Within r2SCAN meta-GGA, ScHf2N3 [C2/m] is found to have a resistivity at 300 K of 14.0 μΩ cm.

Mo3IrPt2 [P4/mmm] was studied in DFT (PBEsol), where its resistivity at 300 K equals 24.3 μΩ cm.

ZrB12 (zirconium dodecaboride) [Fm-3m] was studied in r2SCAN meta-GGA, where its resistivity at 300 K equals 20.0 μΩ cm. Experiment gives it a resistivity of 22 μΩ cm (UB12 type, 293 K).

Ta2W2CN3 [P3m1] was studied in DFT (PBEsol), where its resistivity at 300 K equals 53.0 μΩ cm.

TiCu2Ga [P63/mmc] was studied in r2SCAN meta-GGA, where its resistivity at 300 K equals 40.0 μΩ cm.

YPd2Al [P63/mmc] was studied in r2SCAN meta-GGA, where its resistivity at 300 K equals 16.5 μΩ cm.

Zr5CSb3 [P63/mcm] was studied in PBEsol + SOC, where its resistivity at 300 K equals 140.0 μΩ cm.